Computed values

1. SrPdAgSb2 (space group I-4m2): r2SCAN+rVV10 unscreened plasma energy of free electrons 4.16 eV, lowest plasmon 12.92 eV, plasmonic quality −ε1/ε2 at 633 nm 0.21, sunlight absorbed by an opaque piece 51 %, width of hyperbolic range 0.00 eV
2. Sc2Ga3 (space group Fdd2): r²SCAN unscreened plasma energy of free electrons 3.20 eV, least unscreened plasma energy over polarisations 2.52 eV, lowest plasmon 14.45 eV, plasmonic quality −ε1/ε2 at 633 nm 0.15, sunlight absorbed by an opaque piece 42 %, daylight through a 10 nm film 26 %
3. Ce2TiReN6 (space group P21/c): r²SCAN unscreened plasma energy of free electrons 2.59 eV, least unscreened plasma energy over polarisations 2.32 eV, lowest plasmon 13.90 eV, sunlight absorbed by an opaque piece 55 %, daylight through a 10 nm film 26 %, width of hyperbolic range 0.00 eV
4. Sr2MgPt4Sb3 (space group P-4m2): r²SCAN unscreened plasma energy of free electrons 4.29 eV, least unscreened plasma energy over polarisations 4.04 eV, lowest plasmon 13.44 eV, plasmonic quality −ε1/ε2 at 633 nm 0.19, sunlight absorbed by an opaque piece 45 %, daylight through a 10 nm film 39 %
5. Ca2Rh2In3 (space group C2/m): r²SCAN unscreened plasma energy of free electrons 3.65 eV, least unscreened plasma energy over polarisations 2.82 eV, lowest plasmon 11.95 eV, plasmonic quality −ε1/ε2 at 633 nm 0.12, sunlight absorbed by an opaque piece 42 %, daylight through a 10 nm film 32 %
6. Ca2RhPdSn4 (space group Amm2): r²SCAN unscreened plasma energy of free electrons 4.54 eV, least unscreened plasma energy over polarisations 4.06 eV, lowest plasmon 13.38 eV, sunlight absorbed by an opaque piece 45 %, daylight through a 10 nm film 30 %, width of hyperbolic range 0.00 eV
7. ZrIrPdZn (space group F-43m): r²SCAN unscreened plasma energy of free electrons 5.34 eV, lowest plasmon 13.47 eV, plasmonic quality −ε1/ε2 at 633 nm 0.08, sunlight absorbed by an opaque piece 42 %, daylight through a 10 nm film 37 %, mean interband ε2 from 800 to 2500 nm 35
8. BaZnIn3 (space group I4mm): r²SCAN unscreened plasma energy of free electrons 4.94 eV, least unscreened plasma energy over polarisations 3.93 eV, lowest plasmon 10.62 eV, plasmonic quality −ε1/ε2 at 633 nm 0.10, sunlight absorbed by an opaque piece 39 %, daylight through a 10 nm film 20 %
9. Pd3Zn (space group I4/mmm): r²SCAN unscreened plasma energy of free electrons 4.54 eV, least unscreened plasma energy over polarisations 3.38 eV, plasmonic quality −ε1/ε2 at 633 nm 0.55, sunlight absorbed by an opaque piece 32 %, daylight through a 10 nm film 24 %, width of hyperbolic range 0.00 eV
10. La3Pt2Ge4 (space group C2/m): r²SCAN unscreened plasma energy of free electrons 2.90 eV, least unscreened plasma energy over polarisations 2.17 eV, lowest plasmon 13.74 eV, sunlight absorbed by an opaque piece 46 %, daylight through a 10 nm film 28 %, width of hyperbolic range 0.00 eV
11. CoNbTe5 (space group Cmcm): r2SCAN+rVV10 unscreened plasma energy of free electrons 2.84 eV, least unscreened plasma energy over polarisations 1.95 eV, lowest plasmon 18.39 eV, sunlight absorbed by an opaque piece 54 %, daylight through a 10 nm film 31 %, width of hyperbolic range 0.00 eV
12. Ti3Nb3Sb2 (space group R32): r²SCAN unscreened plasma energy of free electrons 3.24 eV, least unscreened plasma energy over polarisations 3.16 eV, lowest plasmon 19.03 eV, sunlight absorbed by an opaque piece 41 %, daylight through a 10 nm film 19 %, width of hyperbolic range 0.00 eV